First-principles data

compound, symmetry, method, mean atomic volume [Å³ per atom]
CaRhAs₂, Pnma, r²SCAN, 20.3
Hf2Cr2Si2C, C2/m, r²SCAN, 14.0
Nb11Mo, Cmmm, PET-OMat-S (machine-learned potential), 18.1
TaIr₅, Cmmm, LDA, 14.3